First-principles data

Within r2SCAN+rVV10, AlInP2 (112) [P-4m2] [zincblende (110)] with a Ca3PN (110) [Pm-3m] overlayer is found to have a work of separation of 0.857 J/m² and a shortest distance across of 2.68 Å.
Within r2SCAN+rVV10, YSi2 (001) [I41/amd] with a Cu (100) [Fm-3m] overlayer is found to have a work of separation of 2.73 J/m², a shortest distance across of 2.22 Å and a contact potential of 0.0445 eV.
Within r2SCAN+rVV10, Ag (111) on a fluorite-type CeO2 (110) substrate (remark: this method failed a lab check: a work of adhesion's change between two substrates) is found to have a work of separation of 0.81 J/m², a work of adhesion (at most twice the metal's surface energy) of 0.81 J/m² and a contact angle of 110 degrees.
Within r2SCAN+rVV10, HfSe2 (0001) [P-3m1] with a ZnO2H2 (010) [P212121] overlayer is found to have a work of separation of 0.30 J/m², a shortest distance across of 2.66 Å and an interface dipole of 0.68 eV.
Within r2SCAN+rVV10, Fm-3m Au(110) on Pnma MoO3(100) (remark: this method failed a lab check: work of separation) is found to have a work of separation of 0.53 J/m².
Within r2SCAN+rVV10, CaO (100) [Fm-3m] with a HfC (100) [Fm-3m] overlayer (remark: this method failed a lab check: work of separation) is found to have a work of separation of 2.38 J/m².
Within r2SCAN+rVV10, TaB2 (10-12) [P6/mmm] with a TaC (100) [Fm-3m] overlayer is found to have a work of separation of 3.52 J/m², a shortest distance across of 2.13 Å and a contact potential of -0.498 eV.
MgPd (110) [Pm-3m] with a Na (110) [Im-3m] overlayer was studied in r2SCAN+rVV10, where its work of separation equals 1.12 J/m², its shortest distance across equals 2.80 Å and its contact potential equals -1.26 eV.
Ibam Ba2ZnBi2(110) on R3m InSe(0001) was studied in r2SCAN+rVV10, where its work of separation equals 0.365 J/m², its shortest distance across equals 3.29 Å and its interface dipole equals -1.58 eV.
MoTe2 (0001) [P63/mmc] with a La2O3 (0001) [P-3m1] overlayer was studied in r2SCAN+rVV10, where its work of separation equals 0.406 J/m², its shortest distance across equals 3.44 Å and its interface dipole equals -0.130 eV.
Within r2SCAN+rVV10, AlGaN2 (100) [Pmc21] [wurtzite (11-20)] with an Ag2F (10-10) [P-3m1] overlayer (remark: this method failed a lab check: work of separation) is found to have a work of separation of 2.26 J/m².
Within r2SCAN+rVV10, TiN(001) on Ni2Si(100) (Co2Si structure) is found to have a work of separation of 2.18 J/m², a work of adhesion (at most twice the metal's surface energy) of 2.18 J/m², a contact angle of 77 degrees and a spacing of 1.87 Å.
Within r2SCAN+rVV10, I-42m Cu2ZnGeS4(001) on I4/mmm Ba4Sb2O(001) is found to have a work of separation of 1.16 J/m², a shortest distance across of 2.48 Å and an interface dipole of 0.402 eV.
Fe (110) on a sinoite-type Si2N2O (010) substrate was studied in r2SCAN+rVV10 (remark: this method failed its lab check), where its work of separation equals 2.53 J/m², its work of adhesion (at most twice the metal's surface energy) equals 2.53 J/m² and its contact angle equals 96 degrees.
P63/mmc Ti2AlN(0001) on I-42d ZnSiAs2(110), fit 2 was studied in r2SCAN+rVV10 (remark: this method failed a lab check: work of separation), where its work of separation equals 3.23 J/m².
BN (0001) [P63/mmc] with a HfN (100) [Fm-3m] overlayer was studied in r2SCAN+rVV10 (remark: this method failed a lab check: work of separation), where its work of separation equals 0.54 J/m².
Within r2SCAN+rVV10, Sr3SiO5 (110) [P4/ncc] with a ZrIr3 (111) [Pm-3m] overlayer (remark: this method failed a lab check: work of separation) is found to have a work of separation of 1.54 J/m².
Fm-3m ThSe(100) on I41/amd YSi2(001), fit 2 was studied in r2SCAN+rVV10, where its work of separation equals 1.31 J/m², its shortest distance across equals 2.95 Å and its contact potential equals -1.79 eV.
I4/mmm Ba2SnO4(001) on F-43m GaAs(100) was studied in r2SCAN+rVV10, where its work of separation equals 1.01 J/m², its shortest distance across equals 1.94 Å and its interface dipole equals -3.25 eV.
V6Si5 (011) [Ibam] with a Mo2B (101) [I4/mcm] overlayer was studied in r2SCAN+rVV10, where its work of separation equals 4.82 J/m², its shortest distance across equals 2.22 Å and its contact potential equals -0.401 eV.
Within r2SCAN+rVV10, La2TiO5 (001) [Pnma] with a ZnS (110) [F-43m] overlayer is found to have a work of separation of 1.19 J/m², a shortest distance across of 1.92 Å and an interface dipole of 1.92 eV.
Within r2SCAN+rVV10, Ta4N5 (100) [I4/m] with a ScGe (111) [Cmcm] overlayer is found to have a work of separation of 2.25 J/m², a shortest distance across of 2.12 Å and a contact potential of 0.65 eV.
P-1 In4Sn3O12(001) on P63mc CdS(10-10) was studied in r2SCAN+rVV10, where its work of separation equals 0.641 J/m² and its shortest distance across equals 1.72 Å.
P-3m1 Co2AlSi2(01-11) on I-42d CuGaSe2(110) was studied in r2SCAN+rVV10 (remark: this method failed a lab check: work of separation), where its work of separation equals 1.48 J/m².
SrY2O4 (100) [Pnma] with a MgAl2C2 (0001) [P-3m1] overlayer was studied in r2SCAN+rVV10, where its work of separation equals 1.02 J/m², its shortest distance across equals 1.83 Å and its interface dipole equals 1.68 eV.
CaGa2As2 (10-14) [R-3m] with a Si (100) [Fd-3m] overlayer was studied in r2SCAN+rVV10, where its work of separation equals 1.50 J/m², its shortest distance across equals 2.33 Å and its interface dipole equals 1.54 eV.
NdScO3 (101) [Pnma] with an Al2O3 (100) [C2/m] overlayer was studied in r2SCAN+rVV10, where its work of separation equals 1.70 J/m², its shortest distance across equals 1.88 Å and its interface dipole equals 1.35 eV.
YCu5 (0001) [P6/mmm] with a Ta5Si3 (110) [I4/mcm] overlayer was studied in r2SCAN+rVV10, where its work of separation equals 3.70 J/m², its shortest distance across equals 2.35 Å and its contact potential equals -0.50 eV.
Within r2SCAN+rVV10, CsICl2 (11-20) [R-3m] with a Sb2Se3 (101) [Pnma] overlayer is found to have a work of separation of 0.19 J/m², a shortest distance across of 3.44 Å and an interface dipole of 0.16 eV.
I41/a BaWO4(001) on I4mm BaSrTi2O6(110) [perovskite (100)] was studied in r2SCAN+rVV10, where its work of separation equals 1.19 J/m², its shortest distance across equals 2.17 Å and its interface dipole equals -0.673 eV.
Within r2SCAN+rVV10, TiAl (101) [P4/mmm] with a PdGa (110) [P213] overlayer is found to have a work of separation of 3.21 J/m², a shortest distance across of 2.33 Å and a contact potential of 0.18 eV.
4H SiC (10-10) with a ScNi2 (100) [Fd-3m] overlayer was studied in r2SCAN+rVV10 (remark: this method failed a lab check: work of separation), where its work of separation equals 3.89 J/m².